DFT results

InIrO4 in P21/c was studied in DFT (r2SCAN), where its formation energy equals -1.2 eV/atom.

trigonal Rb6OPo2 in P-3m1 was studied in DFT (PBEsol), where its formation energy equals -0.9 eV/atom.

Within r2SCAN+D3(BJ), Ti2Ta2Se7Te in Pm is found to have a formation energy of -1.0 eV/atom.

monoclinic KZn4(BO3)3 in P2/c was studied in r2SCAN+D3, where its formation energy equals -2.1 eV/atom.

Within DFT (r2SCAN), orthorhombic Ba4GaIr2O10 in Cmc2_1 is found to have a formation energy of -2.1 eV/atom.

Within DFT (r2SCAN), In3Ga2Sb2As3 in Cm is found to have a formation energy of -0.3 eV/atom.

Within r2SCAN+rVV10, orthorhombic Mg2HgSeS2 in Cmc2_1 is found to have a formation energy of -1.1 eV/atom.

Within r2SCAN+U, monoclinic NiP2O6 in C2/c is found to have a formation energy of -2.2 eV/atom.